Simulation summary

Calculations on YKSiS4 (No. 4) with r2SCAN+U ΔSCF, scaled to measurement yield an estimated energy of Eu²⁺'s lowest 4f-5d absorption of 3.07 eV.